| Compound | Space group | Theory | Result |
|---|---|---|---|
| BaCa3Te4 | R-3m | r2SCAN+rVV10 | unit cell volume (hexagonal axes) 829.4 Å³; number of formula units Z 3 |
| NiPt | Pmma | MEAM (force field) | cell volume 52.08 Å³; number of atoms in the cell 4 |
| AgBi<sub>2</sub>Ni | P-3m1 | DFT-PBEsol | unit-cell volume 87.62 Å³; number of atoms in the cell 4; volume per atom 21.90 Å³ |
| NiCu4 | I4/m | DFT (r2SCAN) | volume of the unit cell 111.9 Å³; number of formula units Z 2 |
| AsKNa<sub>2</sub>S<sub>4</sub> | I-42m | optPBE-vdW | volume of the conventional unit cell 423.5 Å³; number of formula units Z 2 |
| GePb<sub>4</sub>Te<sub>5</sub> | R-3m | r2SCAN+rVV10 | unit cell volume (hexagonal axes) 975.6 Å³; number of formula units Z 3 |
| KAgTe | P63/mmc | DFT (r2SCAN) | unit-cell volume 190.6 Å³; number of atoms in the cell 6; volume per atom 31.77 Å³ |
| Ba<sub>3</sub>Cu | Cmmm | hybrid DFT (HSE06) | conventional cell volume (Z = 2) 454.6 Å³ |